compound	space group	functional	calculated electronic gap E_g in the Hubbard-I treatment, where it is closed or a 4f state defines it [eV]
AlLaSm	Pnma	PBEsol with Hubbard-I f levels	0.0